Calculated properties

Q: What does DFT (r2SCAN) give for tetragonal Ti4FeCo5 (P4/mmm)?
A: The V/N is 13.0 Å³/atom.

Q: What does DFT (r2SCAN) give for hexagonal Y2InN (P63/mmc)?
A: The average Bader volume of Y is 16.0 Å3, the average Bader volume of In is 36.2 Å3 and the average Bader volume of N is 16.8 Å3.

Task: estimate the r²SCAN+U result for Gd3MoO7 (Pnma).
Answer: density ρ 7.59 g/cm³

Q: What does r²SCAN shifted to the HSE06 gap give for monoclinic RbCuF4 (P21/c)?
A: The refractive index na at 589 nm is 1.78, the refractive index n for 589 nm light polarised normal to (001) is 2.03 and the refractive index along the b axis at 589 nm is 2.13.

Q: What does MACE-MPA-0 (machine-learned potential) give for tetragonal Cd4SnSiO8 (I-4)?
A: The lowest Γ-point phonon frequency excluding acoustic modes (imaginary reported as negative) is 47.30 cm-1.

Q: What does DFT (PBEsol) give for Y2Si2O7 (P21/m)?
A: The conduction-band effective mass is 0.47 m0.

Q: What does r²SCAN+rVV10 give for monoclinic GeTeSe (C2/m) (at 300 kelvin)?
A: The κ-weighted median phonon group velocity for transport along the least conductive direction is 0.92 km/s and the τ_median of heat carriers along the axis of smallest κ is 7.1 ps.

Q: What does DFT (r2SCAN) give for orthorhombic Hf4GaN2 (Cmcm)?
A: The DOS(EF) is 0.31 per eV per atom.

Task: estimate the DFT (r2SCAN) result for a H atom occupying an O site (H_O) in a-Ga–O (40 at.% Ga and 60 at.% O) (averaged over sites) (remark: the same calculation in HSE06 failed its lab check; a learned potential made the glass).
Answer: E(+1/0) - E_VBM 3.38 eV, E(0/−1) - E_VBM 2.42 eV and E(+1/−1) - E_VBM 2.86 eV

Q: What does r²SCAN+U give for ZnPu2F8 (C2/m)?
A: The 2p orbital population per F atom (occupied states) is 5.6 and the occupied F 2p band centre relative to the VBM is -5.40 eV.

Q: What does DFT (r2SCAN) give for Zr2AlN MAX phase?
A: The clean-limit coherence length (r2SCAN) is 1817 nm, the intrinsic London penetration depth is 57 nm, the λ⟨ω²⟩ (r2SCAN) is 367 meV² and the logarithmic moment ω_log of the Eliashberg spectral function at the r2SCAN level is 24.4 meV.

Task: estimate the hybrid DFT (HSE06) result for CeCu3Cl8 (C2/m).
Answer: size of the largest magnetic moment inside any cerium atomic sphere 0.97 μB and size of the largest magnetic moment inside any copper atomic sphere 0.49 μB

Q: What does HSE06 + SOC give for orthorhombic Ba2TiSe3S (Immm)?
A: The intrinsic Seebeck coefficient along the c axis at 300 K is 835 uV/K, the intrinsic Seebeck coefficient along the c axis at 600 K is 560 uV/K and the intrinsic Seebeck coefficient along the c axis at 900 K is 475 uV/K.

Q: What does PET-OMAD-S (machine-learned potential) give for tetragonal Rh2PdZn3 (P4/mmm) (under 8 GPa)?
A: The lowest Γ-point phonon frequency excluding acoustic modes (imaginary reported as negative) is 115.2 cm-1.

Task: estimate the r²SCAN+rVV10 result for orthorhombic Ca3SbTe (Cmce).
Answer: c-axis electron effective mass 0.48 m0, electron effective mass along [010] 0.70 m0 and effective electron mass in the a direction 1.0 m0

Task: estimate the HSE06 + SOC result for cubic Pt3In7 (Im-3m).
Answer: Seebeck coefficient S (undoped, DOS scattering, 300 K) -10 uV/K, Seebeck coefficient S (undoped, DOS scattering, 600 K) -21 uV/K and Seebeck coefficient S (undoped, DOS scattering, 900 K) -27 uV/K